Calculated properties

When the Hf₀.₇Ta₀.₃O₂.₁₅–Si interface is calculated with r²SCAN (remark: a learned potential made the glass; this method failed its lab check), the insulator mass density ρ is 8.324 g/cm^3 and the high-frequency dielectric constant of the insulator is 4.123.

When amorphous BYO3 on GaN is calculated with r²SCAN (remark: a learned potential made the glass), the insulator mass density ρ is 3.868 g/cm^3 and the high-frequency dielectric constant of the insulator is 3.096.

We ran r²SCAN on the P₀.₇Lu₀.₃O₂.₂–GaN interface (remark: a learned potential made the glass) and found that its insulator mass density ρ is 3.465 g/cm^3 and its high-frequency dielectric constant of the insulator is 2.231.

We ran r²SCAN on the Hf₀.₅Ti₀.₅O₁.₇₁N₀.₁₉–GaN interface (remark: a learned potential made the glass) and found that its insulator mass density ρ is 6.417 g/cm^3 and its high-frequency dielectric constant of the insulator is 4.848.

We ran r²SCAN on the Mg₀.₈Si₀.₂O₀.₈₇N₀.₂₂–GaN interface (remark: a learned potential made the glass) and found that its insulator mass density ρ is 2.821 g/cm^3 and its high-frequency dielectric constant of the insulator is 3.033.

We ran r²SCAN on the Si₀.₇Al₀.₃N₁.₂₃–GaN interface (remark: a learned potential made the glass) and found that its insulator mass density ρ is 2.807 g/cm^3 and its high-frequency dielectric constant of the insulator is 3.954.

When the Zn₀.₆Sc₀.₄O₁.₂–SiGe₃ interface is calculated with r²SCAN (remark: a learned potential made the glass; this method failed its lab check), the insulator mass density ρ is 4.674 g/cm^3 and the high-frequency dielectric constant of the insulator is 4.078.

We ran r²SCAN on the HfₓSi₁₋ₓO₂ (x = 0.9)–4H-SiC interface (remark: a learned potential made the glass) and found that its insulator mass density ρ is 8.13 g/cm^3 and its high-frequency dielectric constant of the insulator is 3.82.

We ran r²SCAN on amorphous Y0.8Ga0.2O1.5 on 4H-SiC (remark: a learned potential made the glass) and found that its insulator mass density ρ is 5.003 g/cm^3 and its high-frequency dielectric constant of the insulator is 3.707.

When the MgₓSr₁₋ₓO (x = 0.6)–4H-SiC interface is calculated with r²SCAN (remark: a learned potential made the glass), the insulator mass density ρ is 3.647 g/cm^3 and the high-frequency dielectric constant of the insulator is 3.085.

When the Ta₀.₇La₀.₃O₁.₆N₀.₄–4H-SiC interface is calculated with r²SCAN (remark: a learned potential made the glass), the insulator mass density ρ is 7.345 g/cm^3 and the high-frequency dielectric constant of the insulator is 4.604.

When the MgO–single-layer WSe₂ interface is calculated with r²SCAN (remark: a learned potential made the glass; this method failed its lab check), the insulator mass density ρ is 2.906 g/cm^3 and the high-frequency dielectric constant of the insulator is 2.899.

We ran r²SCAN on the PrYO₃–4H-SiC interface (remark: a learned potential made the glass) and found that its insulator mass density ρ is 5.571 g/cm^3 and its high-frequency dielectric constant of the insulator is 3.920.

When the Ti₀.₆La₀.₄O₁.₈–GaN interface is calculated with r²SCAN (remark: a learned potential made the glass), the insulator mass density ρ is 4.692 g/cm^3 and the high-frequency dielectric constant of the insulator is 4.375.

We ran r²SCAN on amorphous Mg2Nb2O7 on 4H-SiC (remark: a learned potential made the glass) and found that its insulator mass density ρ is 3.90 g/cm^3 and its high-frequency dielectric constant of the insulator is 3.60.